Calculations on K2Na2Nd4Nb2O13 (space group C2/c) with HSE06 (remark: 4f levels left out) yield a calculated energy band gap of 5.49 eV. With HISS, we obtain for Co₃Ta (space group P6₃/mmc) a calculated energy band gap of 0.00 eV.